{"compound": "HfMgPtZn", "space_group": "P42/mmc", "system": "biaxially strained by +2.4% in the (001) plane", "method": "r2SCAN+rVV10", "electronic DOS in a window of about ±0.2 eV centered on the Fermi energy [states/eV per atom]": 0.403, "E_strain [meV atom⁻¹]": 6.141, "direction-averaged in-plane stress σ_ip (positive for tension) [GPa]": 2.089}
{"compound": "2H-TaS2", "space_group": "P63/mmc", "method": "r2SCAN+rVV10", "exfoliation energy per unit area [meV/Å²]": 22.5}